DFT results

* MgB2O4 in C2/c: r2SCAN+rVV10 mass per unit volume 2.73 g/cm^3, decomposition energy (negative if stable) 74 meV per atom, E_coh per atom 6.41 eV/atom
* diaspore (AlO(OH)) in Pnma: r²SCAN mass per unit volume 3.38 g/cm^3, decomposition energy (negative if stable) -22 meV per atom, E_coh per atom 5.40 eV/atom; vs lab value: density 3400 kg/m³, or 3.4 g/cm³ (diaspore, α, 298 K)